First-principles data

compound; space group; theory; result
Ag3BiTe4; I-42m; r²SCAN+rVV10; unit cell volume (Z = 2) 532.2 Å³
CdCu2PbS2Se2; C2; r2SCAN meta-GGA; "volume of the conventional unit cell 379.0 Å³; number of formula units Z 2"
Co2Ga3Mn; P4/mmm; DFT (PBEsol); "unit cell volume 71.30 Å³; number of formula units Z 1"
CrLi3N8Ti4; C2/m; DFT (PBEsol); "unit cell volume (64 atoms) 567.0 Å³; volume per atom 8.860 Å³"
NiPdSb; F-43m; DFT-LDA; "cell volume 196.0 Å³; number of atoms in the cell 12"
MgO4SnZn2; P-42m; SevenNet-0 (machine-learned potential); "cell volume (Z = 1) 112.6 Å³; volume per atom 14.07 Å³"
ScNb8; I4/mmm; HSE06 hybrid DFT; "unit cell volume (Z = 2) 333.4 Å³; volume per atom 18.52 Å³"
AlAs4In4P; I-4m2; r2SCAN meta-GGA; "unit cell volume 534.2 Å³; number of atoms in the cell 20"
RbYCuBr5; C2/c; r²SCAN+rVV10; unit-cell volume (32 atoms) 1047 Å³
Bi3GeScSe7; P3m1; DFT-LDA; "unit cell volume 304.5 Å³; number of atoms in the cell 12"
EuGeP2; P3m1; PET-OMat-S (machine-learned potential); "cell volume (Z = 1) 110.6 Å³; volume per atom 27.65 Å³"
WC; P63mc; r2SCAN meta-GGA; "volume of the conventional unit cell 50.36 Å³; number of atoms in the cell 4; volume per atom 12.59 Å³"
AlMoO3; P6_3/mmc; r²SCAN+U; volume of the unit cell (10 atoms) 105.7 Å³
Al2Hf2O7; C2/m; r2SCAN meta-GGA; "cell volume V 271.3 Å³; number of formula units Z 2; volume per atom 12.33 Å³"
GeLi; Cmcm; r2SCAN meta-GGA; "conventional cell volume (Z = 4) 136.2 Å³; volume per atom 17.02 Å³"
Hg2O; Pn-3m; r2SCAN meta-GGA; "cell volume V 138.5 Å³; number of atoms in the cell 6; volume per atom 23.08 Å³"
BHfRh3; Pm-3m; DFT (PBEsol); "unit-cell volume 67.68 Å³; number of atoms in the cell 5"
SrAl2SnO6; R32; r2SCAN meta-GGA; "cell volume (hexagonal axes) 312.2 Å³; number of atoms in the cell 30"
LiRh2Sb; Fm-3m; r2SCAN meta-GGA; "cell volume V 230.9 Å³; number of atoms in the cell 16"
Mo2Nb; Cmme; PET-OMat-S (machine-learned potential); "volume of the conventional unit cell (12 atoms) 198.9 Å³; volume per atom 16.57 Å³"
BaMg5As4; P-3m1; r²SCAN+rVV10; "unit cell volume 237.9 Å³; number of atoms in the cell 10; volume per atom 23.79 Å³"
Co2IrNiSi8; C2/m; MACE-MPA-0 (machine-learned potential); unit-cell volume (24 atoms) 328.7 Å³
Al2AsCuSe2; I-4m2; r2SCAN meta-GGA; "unit cell volume 264.2 Å³; number of atoms in the cell 12"
EuCuSn2; Cmcm; r2SCAN meta-GGA; "cell volume 390.7 Å³; number of atoms in the cell 16"
GeMo2Ni2Si3; P4mm; HSE06 hybrid DFT; "unit-cell volume 103.1 Å³; number of atoms in the cell 8"
La31SnO32Se8S16; Cmm2; r2SCAN meta-GGA; "volume of the conventional unit cell 7205 Å³; number of formula units Z 4"
Al2NZr; Cmmm; MS-B86bl; "unit cell volume 112.8 Å³; number of atoms in the cell 8"
tetragonal AgInS2; -; HSE06 hybrid DFT; "unit cell volume 396.9 Å³; number of formula units Z 4"
ScBr3; R-3; r²SCAN+D4; "cell volume (hexagonal axes) 735.1 Å³; number of formula units Z 6"
DyCr4Fe2Ga6; Immm; DFT (PBE); volume of the unit cell (Z = 2) 381.2 Å³
As2Rb2Se6Sn; P-3; vdW-DF3-opt2; "unit cell volume 335.5 Å³; number of formula units Z 1; volume per atom 30.50 Å³"
AlRu4Ti3; Pmmm; r²SCAN+SOC; unit cell volume (8 atoms) 113.0 Å³